Computed values

TiFeIr2 [P4/mmm]
functional: r2SCAN + SOC
magnetocrystalline anisotropy coefficient: 6.81 MJ/m³
anisotropy energy E_ani: 2.4 meV per magnetic atom

CuMnSe2 [P-42m]
functional: r2SCAN + SOC
magnetocrystalline anisotropy coefficient: 0.41 MJ/m³
anisotropy energy E_ani: 0.23 meV per magnetic atom
μ₀H_a: 2.0 T
magnetic hardness parameter κ: 1.39
theoretical maximum energy product: 54 kJ/m³
spin-only magnetisation: 0.52 T

Fe2CoAl2B2 [Cmmm]
functional: r2SCAN + SOC
magnetocrystalline anisotropy coefficient: 0.071 MJ/m³
anisotropy energy E_ani: 0.010 meV per magnetic atom

Y2Co2Sn [C2/c]
functional: r2SCAN + SOC
magnetocrystalline anisotropy coefficient: 0.88 MJ/m³
anisotropy energy E_ani: 0.28 meV per magnetic atom

Fe5Rh4Ir [P4/mmm]
functional: r2SCAN + SOC
magnetocrystalline anisotropy coefficient: 0.44 MJ/m³
anisotropy energy E_ani: 0.073 meV per magnetic atom
μ₀H_a: 0.57 T
magnetic hardness parameter κ: 0.39
theoretical maximum energy product: 612 kJ/m³
spin-only magnetisation: 1.92 T

Hf6MnP2 [P-62m]
functional: r2SCAN + SOC
magnetocrystalline anisotropy coefficient: 1.50 MJ/m³
anisotropy energy E_ani: 1.5 meV per magnetic atom

CoPt3O8 [R-3m]
functional: r2SCAN + SOC
magnetocrystalline anisotropy coefficient: 0.60 MJ/m³
anisotropy energy E_ani: 0.51 meV per magnetic atom

YMg3Co8 [R3m]
functional: r2SCAN + SOC
magnetocrystalline anisotropy coefficient: 0.32 MJ/m³
anisotropy energy E_ani: 0.041 meV per magnetic atom
μ₀H_a: 0.93 T
magnetic hardness parameter κ: 0.74
theoretical maximum energy product: 144 kJ/m³
spin-only magnetisation: 0.85 T

BaCuRu5O11 [P63mc]
functional: r2SCAN + SOC
magnetocrystalline anisotropy coefficient: -2.78 MJ/m³
anisotropy energy E_ani: -0.60 meV per magnetic atom

MnFe3 [P63/mmc]
functional: r2SCAN + SOC
magnetocrystalline anisotropy coefficient: -0.20 MJ/m³
anisotropy energy E_ani: -0.015 meV per magnetic atom
spin-only magnetisation: 0.73 T

CrZrF6 [I4/mmm]
functional: r2SCAN + SOC
magnetocrystalline anisotropy coefficient: 0.58 MJ/m³
anisotropy energy E_ani: 0.51 meV per magnetic atom

Hf6Co5Cu [Immm]
functional: r2SCAN + SOC
magnetocrystalline anisotropy coefficient: 0.14 MJ/m³
anisotropy energy E_ani: 0.034 meV per magnetic atom
μ₀H_a: 1.4 T
magnetic hardness parameter κ: 1.65
theoretical maximum energy product: 13 kJ/m³
spin-only magnetisation: 0.26 T

MnV2SbO8 [Cmmm]
functional: r2SCAN + SOC
magnetocrystalline anisotropy coefficient: 0.11 MJ/m³
anisotropy energy E_ani: 0.027 meV per magnetic atom
spin-only magnetisation: 0.56 T

Zr2FeSi [Amm2]
functional: r2SCAN + SOC
magnetocrystalline anisotropy coefficient: 0.29 MJ/m³
anisotropy energy E_ani: 0.13 meV per magnetic atom

Rh3Sn [I4/mmm]
functional: r2SCAN + SOC
magnetocrystalline anisotropy coefficient: -0.76 MJ/m³
anisotropy energy E_ani: -0.096 meV per magnetic atom
spin-only magnetisation: 0.16 T

Ti4V3Mn5 [Amm2]
functional: r2SCAN + SOC
magnetocrystalline anisotropy coefficient: 0.27 MJ/m³
anisotropy energy E_ani: 0.035 meV per magnetic atom
μ₀H_a: 2.4 T
magnetic hardness parameter κ: 2.08
theoretical maximum energy product: 15 kJ/m³
spin-only magnetisation: 0.28 T

Y2Mn2B2C [C2/m]
functional: r2SCAN + SOC
magnetocrystalline anisotropy coefficient: 0.91 MJ/m³
anisotropy energy E_ani: 0.28 meV per magnetic atom
μ₀H_a: 5.6 T
magnetic hardness parameter κ: 2.61
theoretical maximum energy product: 33 kJ/m³
spin-only magnetisation: 0.41 T

FeRhAu2 [P4mm]
functional: r2SCAN + SOC
magnetocrystalline anisotropy coefficient: -1.02 MJ/m³
anisotropy energy E_ani: -0.40 meV per magnetic atom
spin-only magnetisation: 0.77 T

TiFePt2 [P4/mmm]
functional: r2SCAN + SOC
magnetocrystalline anisotropy coefficient: 1.30 MJ/m³
anisotropy energy E_ani: 0.46 meV per magnetic atom
μ₀H_a: 8.2 T
magnetic hardness parameter κ: 3.21
theoretical maximum energy product: 31 kJ/m³
spin-only magnetisation: 0.40 T

Sc6VBi2 [P-62m]
functional: r2SCAN + SOC
magnetocrystalline anisotropy coefficient: -0.12 MJ/m³
anisotropy energy E_ani: -0.17 meV per magnetic atom

Zr2CrIr2CuAl2 [P-4m2]
functional: r2SCAN + SOC
magnetocrystalline anisotropy coefficient: 1.19 MJ/m³
anisotropy energy E_ani: 0.94 meV per magnetic atom
μ₀H_a: 11 T
magnetic hardness parameter κ: 4.41
theoretical maximum energy product: 15 kJ/m³
spin-only magnetisation: 0.28 T

Co2NiAl3 [P4/mmm]
functional: r2SCAN + SOC
magnetocrystalline anisotropy coefficient: 0.041 MJ/m³
anisotropy energy E_ani: 0.0089 meV per magnetic atom

Fe2Pt9Cu [P4/mmm]
functional: r2SCAN + SOC
magnetocrystalline anisotropy coefficient: -1.02 MJ/m³
anisotropy energy E_ani: -0.56 meV per magnetic atom
spin-only magnetisation: 0.63 T

Sr2FeO3 [Immm]
functional: r2SCAN + SOC
magnetocrystalline anisotropy coefficient: 0.013 MJ/m³
anisotropy energy E_ani: 0.0075 meV per magnetic atom